Simulation summary

rMS-RPBEl run on AlAs₃Ga₃Sb in #6 finished: unit-cell volume = 198.9 Å³, number of formula units Z = 1
DFT (PBEsol) run on BrCsI₂Pb perovskite in #123 finished: cell volume V = 230.5 Å³, number of formula units Z = 1, volume per atom = 46.10 Å³
hybrid DFT (HSE06) run on cesium hexafluoroscandate in #225 finished: conventional cell volume (Z = 4) = 913.0 Å³
revPBE+D3 run on indium hydroxide in #148 finished: unit cell volume (hexagonal axes, Z = 12) = 770.3 Å³
hybrid DFT (HSE06) run on zinc oxide in #184 finished: cell volume (24 atoms) = 353.5 Å³
PET-OMat-S (machine-learned potential) run on ILiMgSe in #160 finished: volume of the conventional unit cell (hexagonal axes, 12 atoms) = 353.3 Å³, volume per atom = 29.44 Å³
DFT (PBEsol) run on AgCrNi₂ in #123 finished: cell volume V = 48.36 Å³, number of atoms in the cell = 4, volume per atom = 12.09 Å³
r²SCAN+rVV10 run on Cd2ZnSe3 in Pnma finished: unit cell volume (Z = 4) = 642.7 Å³, volume per atom = 26.78 Å³